Calculated properties

Ca2PdGa3Al4 [P-4m2]
functional: GGA-PBEsol
unit cell volume (Z = 1): 191.5 Å³

Cs₂MnF₄ [I4/mmm]
functional: HSE06
unit cell volume (14 atoms): 282.2 Å³

TaPd2 [Immm]
functional: r²SCAN
unit cell volume: 93.21 Å³
number of atoms in the cell: 6
volume per atom: 15.54 Å³

TiGeMoO₆ [P3̄1c]
functional: r2SCAN+U
unit cell volume (18 atoms): 186.5 Å³

KF [Fm3̄m]
functional: PET-OMat (a learned potential that was trained on PBE), at its own relaxed structure and not DFT's
unit cell volume (Z = 4): 159.3 Å³
volume per atom: 19.91 Å³

Cs₅Bi₂Te₅ [C2/m]
functional: r2SCAN+rVV10
unit cell volume (Z = 2): 1149 Å³

Ti₃Pt [Pm3̄m]
functional: r²SCAN
unit cell volume (Z = 1): 64.48 Å³

Ni₂SnSe₃ [P3̄m1]
functional: r²SCAN
unit cell volume (Z = 2): 231.4 Å³
volume per atom: 19.28 Å³

TiMo₂ [P3̄m1]
functional: EAM (force field)
unit cell volume: 48.98 Å³
number of atoms in the cell: 3

LiNiO₂ [P2₁/c]
functional: r2SCAN+U+rVV10
unit cell volume (8 atoms): 66.24 Å³

FeCo₂Al₃ [P4/mmm]
functional: r²SCAN
unit cell volume: 70.56 Å³
number of formula units Z: 1

Ga3PSb2 [P3m1]
functional: GGA-PBEsol
unit cell volume: 153.8 Å³
number of atoms in the cell: 6
volume per atom: 25.64 Å³

rutile GeO₂ [P4₂/mnm]
functional: PET-OMat-S+D3(BJ) (machine-learned potential)
unit cell volume (6 atoms): 57.54 Å³
volume per atom: 9.591 Å³

ScPt2Sn [Fm-3m]
functional: GGA-PBEsol
unit cell volume (16 atoms): 278.8 Å³

ScGe₂BiSe₅ [P3m1]
functional: r2SCAN+rVV10
unit cell volume: 227.9 Å³
number of atoms in the cell: 9
volume per atom: 25.33 Å³

PdIn [Pm-3m]
functional: LDA
unit cell volume (2 atoms): 33.17 Å³

FeIn [P6/mmm]
functional: GGA-PBEsol
unit cell volume (6 atoms): 104.5 Å³
volume per atom: 17.42 Å³

VW4Si10 [I4/mmm]
functional: GGA-PBE
unit cell volume: 405.4 Å³
number of formula units Z: 2

Ca₂MgGaN₃ [Cm]
functional: r²SCAN
unit cell volume: 198.2 Å³
number of atoms in the cell: 14

YGa3Al2 [P-3m1]
functional: MACE-MPA-0 (machine-learned potential)
unit cell volume: 114.7 Å³
number of formula units Z: 1

TiIr [Cmmm]
functional: HISS
unit cell volume (Z = 4): 116.7 Å³
volume per atom: 14.58 Å³

WHfTaC₃ [Imm2]
functional: GGA-PBEsol
unit cell volume (12 atoms): 132.3 Å³

AgCd₂GaO₄ [Fmm2]
functional: MACE-MPA-0 (machine-learned potential)
unit cell volume (32 atoms): 498.1 Å³

BiAsSeTe₂ [R3̄m]
functional: rVV10
unit cell volume (hexagonal axes): 924.7 Å³
number of atoms in the cell: 30

ordered ZnSe₀.₂₅Te₀.₇₅ [Pmm2]
functional: LDA+U
unit cell volume: 202.3 Å³
number of atoms in the cell: 8
volume per atom: 25.29 Å³

ordered HgS₀.₂₅Se₀.₇₅ [Amm2]
functional: Stillinger-Weber (force field)
unit cell volume: 437.5 Å³
number of atoms in the cell: 16

TiTaAgCu₂ [I4mm]
functional: MACE-MPA-0 (machine-learned potential)
unit cell volume (10 atoms): 153.2 Å³
volume per atom: 15.32 Å³

K₂AgTaSe₄ [Fddd]
functional: r2SCAN+rVV10
unit cell volume: 1905 Å³
number of atoms in the cell: 64

AcAsTe [Pnma]
functional: r²SCAN
unit cell volume: 378.8 Å³
number of formula units Z: 4

Pb₂AlTaO₆ [Fm3̄m]
functional: revTPSS
unit cell volume: 485.7 Å³
number of formula units Z: 4

Ti4InSiN2 [P-6m2]
functional: mBEEF
unit cell volume (8 atoms): 105.4 Å³

Ti2Cd [I4/mmm]
functional: HSE06
unit cell volume: 109.4 Å³
number of formula units Z: 2